Computed values

Crystal; Symmetry; Functional; Result
Bi2GaSnTe6; P3m1; r2SCAN+rVV10; "volume of the unit cell 335.5 Å³; number of formula units Z 1"
SrNiF6; R-3m; r2SCAN; unit cell volume (hexagonal axes, 24 atoms) 289.7 Å³
intermetallic CaMgAuZn; F-43m; r2SCAN; "unit cell volume 329.1 Å³; number of formula units Z 4"
magnesium ruthenium hydride Mg2RuH6; R-3; r2SCAN; conventional cell volume (hexagonal axes, Z = 3) 217.9 Å³
O3-NaCoO2; -; PBE; "conventional cell volume (hexagonal axes) 117.2 Å³; number of atoms in the cell 12"
intermetallic Au4Ga3Pb3; P3m1; AM05; "cell volume V (10 atoms) 227.9 Å³; volume per atom 22.79 Å³"
intermetallic VCrAl4; C2; r2SCAN; "cell volume 538.9 Å³; number of formula units Z 6"
La2PtCu3; Pmm2; r2SCAN+rVV10; "unit cell volume 124.9 Å³; number of formula units Z 1"